Simulation summary

C₇H₁₃ClN₂O₅ [P2₁/c] (+1.2% [001]/[010] shear strain) was studied in PBE0 (remark: doubtful: the cell may not be fully relaxed), where its theoretical energy gap equals 6.93 eV. Within DFT (r2SCAN), GdHgSbO [P4/nmm] is found to have a nearest-neighbour bond length d(Gd–O) of 2.34 Å and a nearest-neighbour bond length d(Hg–Sb) of 2.94 Å. Within r²SCAN+rVV10, the (120) facet of Bi₂Ru [Pnnm] is found to have a surface energy σ of 1.24 J/m^2. Within HSE06+D3, a sheet of PtS2 [R-3m] (1 layer) (remark: doubtful) is found to have a directional harmonic mean hole mass ⟨1/m_h*⟩⁻¹ of 0.785 m0. Fe₂CdI₂Br₆ [P3̄] was studied in r²SCAN+U+rVV10, where its in-plane (ab) hole effective mass equals 2.9 m0 and its effective mass of holes in the c direction equals 43 m0. An As dopant on an O site (As_O) in ferroelectric orthorhombic HfO₂ (lattice site 4a (0.13 0.43 0.36), growth environment most favourable for its incorporation) was studied in r²SCAN with HSE06 band edges (remark: further charges may be stable), where its formation energy in the +3 charge state with the Fermi level at the valence band maximum equals -2.99 eV, its formation energy in the +2 charge state with the Fermi level at the valence band maximum equals -0.45 eV, its formation energy in the +1 charge state with the Fermi level at the valence band maximum equals 1.86 eV, its formation energy in the 0 charge state with the Fermi level at the valence band maximum equals 5.04 eV and its formation energy in the -1 charge state with the Fermi level at the valence band maximum equals 8.45 eV. Within DFT (r2SCAN), the (001) facet of InNb₅ [P4/mmm] is found to have a surface energy σ of 1.67 J/m^2. The Al 2p3/2 XPS peak of monoclinic AlGaO₃ [C2/m] was studied in hybrid DFT (HSE06), where its binding energy below the valence band edge equals 71.21 eV. Within DFT (r2SCAN), the (112̄0) facet of GaCdAsS [R3m] (top layer GaCdAsS, then GaCdAsS) is found to have an outward relaxation of surface Ga atoms relative to the slab center of -0.51 Å, an outward relaxation of surface As atoms relative to the slab center of 0.22 Å, an outward relaxation of surface S atoms relative to the slab center of 0.16 Å and an outward relaxation of surface Cd atoms relative to the slab center of -0.37 Å. Ge₂Sb₂Te₅(0001)/monoclinic BiVO₄(010) was studied in r²SCAN+rVV10, where its ideal work of separation equals 0.325 J/m^2, its shortest distance across the interface equals 3.11 Å and its potential step due to the interface dipole equals -0.528 eV. AlCr2VS6 [R3] was studied in DFT (r2SCAN), where its theoretical band gap of the nonpolar reference structure equals 0.30 eV. Within DFT (r2SCAN), the (110) facet of Mo₃Ta [Fm3̄m] is found to have an electron work function of 4.56 eV.